Simulation summary

Within r²SCAN+rVV10, Y2ScZrSb2 (Immm) is found to have a cell volume of 305.8 Å³ and a number of formula units Z of 2.
Within DFT-r2SCAN, ThZr5Ni2 (P21/m) is found to have a cell volume (Z = 2) of 334.9 Å³.